{"compound": "orthorhombic Zr2Co3NiSi4", "space_group": "C222", "method": "r2SCAN", "remark": "another spin order may be lower", "total spin moment per formula unit [μB]": 1.00}
{"compound": "Ta35AgTe5Se5", "space_group": "I4", "method": "r2SCAN+rVV10", "total spin moment per formula unit [μB]": 0.00}
{"compound": "hexagonal MnFeGe", "method": "BEEF-vdW", "remark": "other calculations of this phase find no net moment", "total spin moment per formula unit [μB]": 4.30}
{"compound": "rhombohedral Hg3CdSn4(BO3)8", "space_group": "R-3", "method": "r2SCAN+rVV10", "total spin moment per formula unit [μB]": 0.00}
{"compound": "orthorhombic Hf3Fe2Si3", "space_group": "Cmcm", "method": "PBEsol", "total spin moment per formula unit [μB]": 0.00}
{"compound": "Cs7CuSn8I8O48", "space_group": "P3", "method": "r2SCANh", "total spin moment per formula unit [μB]": 0.00}
{"compound": "NiAgB2F8", "space_group": "P-3m1", "method": "PBEsol+SOC", "remark": "another spin order may be lower", "total spin moment per formula unit [μB]": 1.18}
{"compound": "rhombohedral Y2Cu6Zn11", "space_group": "R-3m", "method": "r2SCAN", "total spin moment per formula unit [μB]": 0.00}